Simulation summary

With r²SCAN, we obtain for V₂YB₆ in P6/mmm a mean Bader charge (Y) of 1.57 e, a mean Bader charge (V) of 1.27 e and a mean Bader charge (B) of -0.69 e.
Calculations on CuCo₃Ti₄ in Pmmm with r²SCAN yield a states at the Fermi level of 0.55 per eV per atom.
With HSE06, we obtain for CrK₂Cl₃F in Immm a calculated band gap of 2.64 eV.
Calculations on Ca3Ge2As4 in P21/c with r²SCAN+SOC (remark: The undoped crystal's own electrons and holes change the coefficient by 10 μV/K or more up to 10¹⁸ per cm³ at 900 K, and the second set's often at heavier doping and lower temperature too. Those values hang on the gap, and on giving electrons and holes the same relaxation time. r2SCAN usually makes a gap too narrow. In the DFT code and without spin-orbit coupling, HSE06 gives these bands a gap of 1.22 eV) yield a undoped Seebeck coefficient (best conducting, 600 K) of -305 μV/K, a undoped Seebeck coefficient (best conducting, 900 K) of -303 μV/K, a undoped Seebeck coefficient (second, 600 K) of -78 μV/K, a undoped Seebeck coefficient (second, 900 K) of -17 μV/K, a undoped Seebeck coefficient (third, 600 K) of 378 μV/K and a undoped Seebeck coefficient (third, 900 K) of 156 μV/K.